rhombohedral Zr$_6$ON in R32 by DFT-r2SCAN → CIELAB lightness L* 77, colour parameter a* 1, color parameter b* 0.00, CIELAB chroma C* 1
triclinic Hf$_2$ON$_2$ in P1, Tb on the Hf site, 1a position with (x, y, z) = (0.3, 0.04, 0.75) by r²SCAN with HSE06 band edges (remark: further charges may be stable) → number of unpaired electrons outside 4f shells in charge state 0 1, number of unpaired electrons outside 4f shells in charge state -1 0.00
triclinic BiMn(BO$_3$)$_2$ in P$\bar{1}$ by r²SCAN+U → main component V$_{zz}$ of the EFG tensor at Bi -19.6 ×10²¹ V/m², asymmetry parameter of the electric field gradient at Bi 0.11, magnitude of the Bi quadrupole coupling constant 200 MHz, highest NQR transition frequency for Bi 33.3 MHz, main component V$_{zz}$ of the EFG tensor at Mn -5.15 ×10²¹ V/m², asymmetry parameter of the electric field gradient at Mn 0.15
LaRu$_2$/AlP(110) metal-semiconductor junction by DFT-r2SCAN → interfacial energy σ -1.04 J m⁻²
orthorhombic Hf$_3$Ni$_2$Rh in Cmmm by DFT-r2SCAN → real part ε$_1$ of the complex permittivity for 633 nm light -0.82, imaginary dielectric function ε$_2$(633 nm) 12
RaMnOsO6 in C2 by r²SCAN+U → effective mass of electrons 4.30 m_e
rhombohedral ordered AlP$_{0.5}$As$_{0.5}$ in R$\bar{3}$m, +2.4% isotropic strain within the (0001) plane by DFT-r2SCAN → out-of-plane strain ε$_⊥$ for the (0001) orientation -1.883 %
PtP2O7 in P-1 by DFT-r2SCAN → modulus of rigidity (G) 43.1 GPa, Young's modulus 109 GPa, lateral contraction ratio ν 0.27, calculated density 4.96 g/cm^3, bulk modulus (K) 65.3 GPa, universal anisotropy 3.2 [expt.: PtP2O7 (phase not stated): density 4.85 g/cm³]